1. Ti2In intermetallic (Cmcm), (001) facet, 12.0 Å film: r2SCAN work function 4.4 eV
2. Ta(110) in contact with wurtzite-type BeO(11−20): r2SCAN+rVV10 (remark: this method failed a lab check: a work of adhesion's change between two substrates) work of separation 1.34 J/m², work of adhesion (at most twice the metal's surface energy) 1.34 J/m², contact angle 122 degrees
3. half-Heusler ScNiSb, (111) facet, Sb-terminated, with Ni beneath, from the bulk band edges: HSE06 surface ionization energy 4.9 eV
4. GeV4Te4S4 (F-43m): r2SCAN formation energy -0.8 eV per atom
5. GaAsP (P fraction 0.4375)/GaAsP (P fraction 0.6875) grown on Al0.5625Ga0.4375P(001): HSE06 + spin-orbit coupling electron barrier from the first layer into the second 0.004 eV, hole barrier from the first layer into the second 0.171 eV, calculated first layer's gap 1.797 eV, calculated second layer's gap 1.972 eV
6. strontium silver copper oxide (Sr2AgCuO4) (P4/mmm), at 300 K: r2SCAN frequency below which heat is carried (50%) 89 cm-1, frequency below which heat is carried (90%) 239 cm-1
7. Y3RhSi3 (Pnma): r2SCAN mean Bader charge (Y) 1.57 e, mean Bader charge (Rh) -1.28 e, mean Bader charge (Si) -1.14 e
8. La2Pd4InSn3 intermetallic (P-4m2): r2SCAN states at the Fermi level 0.57 per eV per atom
9. D022 NbAl3 (I4/mmm), -1.6% biaxial strain in the (110) plane: r2SCAN lowest optical phonon at the zone centre (negative if imaginary) 183.7 cm⁻¹
10. Ti4CoHg intermetallic (P4/mmm): MACE-MPA-0 (machine-learned potential) formation energy -0.2 eV per atom
11. TaNi2Au intermetallic (Fmmm): PBEsol density of states within about 0.4 eV of the Fermi level 0.780 states/eV per atom, shear modulus (Hill average) 58.99 GPa, Young's modulus (Hill average) 163.2 GPa, Poisson's ratio (Hill average) 0.383, longitudinal speed of sound in a polycrystal 4.530 km/s, transverse speed of sound in a polycrystal 1.972 km/s
12. Sc3RuRh2Ga3 intermetallic (P-62m), (10-10) facet, 18.9 Å film: HSE06 density of states within about 0.2 eV of the Fermi level 0.449 states/eV per atom
13. YNi2In3 intermetallic (Cmcm): r2SCAN states at the Fermi level 0.52 per eV per atom
14. GeSiS4 (I-4), N on S's site: r2SCAN with HSE06 band edges transition level above valence band (+1/0) 0.31 eV, transition level below conduction band (+1/0) 3.27 eV, transition level above valence band (0/-1) 1.19 eV, transition level below conduction band (0/-1) 2.39 eV
15. LaAuSn intermetallic (F-43m): r2SCAN highest polar longitudinal frequency 137 cm-1
16. La4NiAg intermetallic (P21/m): r2SCAN elastic constant (C44) 14.4 GPa, elastic constant (C55) 14.6 GPa, elastic constant (C66) 13.9 GPa, elastic constant (C15) -9.5 GPa, elastic constant (C25) -2.1 GPa, elastic constant (C35) -1.0 GPa
17. Au3InBi2 (Cmcm): r2SCAN+rVV10 elastic constant (C11) 99.5 GPa, elastic constant (C12) 84.8 GPa, elastic constant (C13) 66.6 GPa, elastic constant (C22) 106 GPa, elastic constant (C23) 69.3 GPa, elastic constant (C33) 158 GPa
18. TiTa5Nb6 intermetallic (Immm): r2SCAN spin polarisation at Fermi level -1 %
19. MnFePd14 intermetallic (P4/mmm): r2SCAN volume 15 Å³ per atom
20. lanthanum gallium telluride (LaGaTe2) (P21/m): r2SCAN+rVV10 energy above hull 23 meV/atom, cohesive energy 4.33 eV/atom, density 6.56 g/cm³, formation energy with spin-orbit coupling -1.252 eV/atom
21. BaNdAgTe2Se (Cmcm): r2SCAN+rVV10 (remark: 4f levels left out) energy above hull 0.0 meV/atom, density 6.44 g/cm³, formation energy with spin-orbit coupling -1.612 eV/atom
22. AgIr2O6 (P-31m): r2SCAN field gradient Vzz (Ag) 4.00 ×10²¹ V/m², field gradient Vzz (O) -7.44 ×10²¹ V/m², field gradient's asymmetry (O) 0.16, quadrupole coupling size (O) 4.61 MHz, highest NQR line (O) 1.37 MHz
23. diindium triselenide (Cm): the study of doping limits (r2SCAN+rVV10, against HSE06's band edges) p-type doping limit above the valence-band top 0.39 eV, n-type doping limit below the conduction-band bottom -0.48 eV
24. ordered Cs0.5Na0.5C (Pbcm), neutral Na vacancy (V_Na), 32-atom cell, from the pure elements: SevenNet-0 (machine-learned potential) formation energy 1.3 eV
25. ordered LaTe0.5Se0.125S0.375 (R-3m): HSE06 calculated band gap 0.0 eV
26. dicopper oxide (Pn-3m): an optimally tuned hybrid (PBE-based) tuned share of exact exchange at short range 26.4 %, spread of the Wannier function that it's tuned on 0.81 Å²
27. InSbTe2 (R3m), (11-20) facet, 10.7 Å film: vdW-DF-cx surface electron affinity 4.1 eV
28. PbCo(SeO3)2 (Pna21): r2SCAN+U elastic constant (C44) 37.7 GPa, elastic constant (C55) 33.1 GPa, elastic constant (C66) 29.0 GPa
29. La8CoNi2Ru intermetallic (P2/m), recoil-free γ-ray resonance absorption by ruthenium-99: r2SCAN isomer shift against Ru metal (Ru) 0.38 mm/s, quadrupole coupling (Ru) 0.60 mm/s, field gradient Vzz (Ru) 7.70 ×10²¹ V/m², field gradient's asymmetry (Ru) 0.70
30. Ruddlesden-Popper SrLa2Al2O7, Sr vacancy (V_Sr), in the growth that favours it most: r2SCAN with HSE06 band edges formation energy with Fermi level at valence band top (charge +2) 4.84 eV, formation energy with Fermi level at valence band top (charge -1) 5.19 eV, formation energy with Fermi level at valence band top (charge -2) 6.27 eV
31. MgYNO (Pmc21): PBEsol (remark: doubtful) hole mass (harmonic mean over directions) 0.506 m_e
32. hafnium tin oxide (Hf3SnO8) (P2): HSE06 calculated band gap 5.5 eV